Calculated properties

r2SCAN+rVV10 predicts that AcPdI [R-3m] has a unit cell volume (hexagonal axes) of 628.9 Å³ and a number of atoms in the cell of 18.
SevenNet-0 (machine-learned potential) gives Cs6P2Se5S [Cm] a unit cell volume of 1143 Å³ and a number of formula units Z of 2.
AM05+U gives YCuTe2 [P-3m1] a unit cell volume of 99.84 Å³ and a number of atoms in the cell of 4.
DFT-r2SCAN gives Rb2NiO2 [I4/mmm] a unit cell volume (10 atoms) of 225.9 Å³ and a volume per atom of 22.59 Å³.
DFT-PBEsol gives IrRh3Al12 [Imm2] a unit cell volume (32 atoms) of 485.1 Å³.
DFT-r2SCAN predicts that Ta4Ru2C [Fd-3m] has a unit cell volume (112 atoms) of 1681 Å³.
PET-OMAD-S+D3(BJ) (machine-learned potential) gives InSbSSe2 [P3m1] a unit cell volume of 117.3 Å³, a number of formula units Z of 1 and a volume per atom of 23.46 Å³.
DFT-r2SCAN gives MoPt3 [Pm-3m] a unit cell volume (Z = 1) of 61.64 Å³.
DFT-r2SCAN predicts that CdMg2S3 [P3m1] has a unit cell volume of 141.4 Å³, a number of formula units Z of 1 and a volume per atom of 23.57 Å³.
PBEsol+U predicts that MnSe [Cmc21] has a unit cell volume of 205.2 Å³ and a number of atoms in the cell of 8.
DFT-HSE06 gives CuAlGeTe4 [I-4] a unit cell volume of 416.4 Å³, a number of atoms in the cell of 14 and a volume per atom of 29.74 Å³.
PET-OMat-S (machine-learned potential) predicts that Ga2CrTeO8 [Cmmm] has a unit cell volume (24 atoms) of 256.3 Å³.
r2SCAN+rVV10 predicts that Sr2CdBiAs [Cmc21] has a unit cell volume (20 atoms) of 623.2 Å³.
HSEsol gives CsTaN2 [I-42d] a unit cell volume (Z = 4) of 329.3 Å³ and a volume per atom of 20.58 Å³.
DFT-r2SCAN gives ScTaPd2Ga2 [Pmc21] a unit cell volume of 197.1 Å³ and a number of atoms in the cell of 12.
EAM (force field) predicts that TaNi [P4/nmm] has a unit cell volume (Z = 2) of 56.75 Å³.
r2SCAN+rVV10 gives Tb3CuSnSe7 [P63] a unit cell volume (24 atoms) of 575.5 Å³.
DFT-r2SCAN gives Ni4Os3 [I4/mmm] a unit cell volume of 169.8 Å³ and a number of atoms in the cell of 14.
PET-OMat-S (machine-learned potential) predicts that SiC2 [P-3m1] has a unit cell volume of 55.48 Å³ and a number of formula units Z of 2.
PET-OMat-S (machine-learned potential) gives B2 NbRu [Pm-3m] a unit cell volume of 32.12 Å³ and a number of atoms in the cell of 2.
MACE-MPA-0+D3(BJ) (machine-learned potential) predicts that In6WO12 [R-3] has a unit cell volume (hexagonal axes, Z = 3) of 721.3 Å³.
DFT-r2SCAN predicts that Ba2SrHf3O9 [Pmm2] (remark: doubtful) has a unit cell volume (Z = 1) of 215.6 Å³.
r2SCAN+rVV10 predicts that ScZrBi [I4/mmm] has a unit cell volume (Z = 4) of 287.6 Å³.
DFT-r2SCAN predicts that pyrochlore Gd2Ge2O7 has a unit cell volume of 1001 Å³ and a number of formula units Z of 8.